Simulation summary

Compound	Space group	Method	Remark	Result
Cs4 Se8 Sm3 Tm1	R-3m	r2SCAN+rVV10 shifted to the HSE06 gap	-	RI (long-wavelength limit) 2.30; ε_inf 5.27; real part of the complex refractive index at 589 nm 2.45; birefringence Δn at long wavelengths 0.081; birefringence Δn at 589 nm 0.117; photon energy at which the direct absorption coefficient reaches 1 μm⁻¹ 3.13 eV
Sc2Pt on 6H-SiC(000-1)	-	r2SCAN with HSE06 band edges	this method failed its lab check	barrier height ΦBn 1.00 eV; barrier height ΦBp 1.91 eV
CeH2CP2O6	C2/m	r2SCAN+U	-	highest phonon frequency ω_max 3081 cm-1; frequency of the uppermost LO branch as q → 0 3081 cm-1; ⟨ωph⟩ 688 cm-1; Debye temperature from the mean phonon frequency 1319 K; largest phonon band gap 1610 cm-1; zero-point vibrational energy 127.9 meV per atom
Mg3Pt2In	Cmmm	r²SCAN	-	unscreened plasma frequency 6.00 eV; rms electron group velocity at EF 8.91 ×10⁵ m/s; ρ0λ product 12.6 ×10⁻¹⁶ Ω m²; minimum unscreened plasma frequency 5.74 eV; ωp,max 6.29 eV; ρλ along the most favorable axis 11.8 ×10⁻¹⁶ Ω m²